First-principles data

DFT-HSE06 predicts that a H-for-O substitution in a-La2Hf2O7 (mean over sites) (remark: this method failed its lab check; a learned potential made the glass; only 3 of 6 sites gave a value) has an effective electron–electron correlation energy U (charge state 0) of -0.35 eV.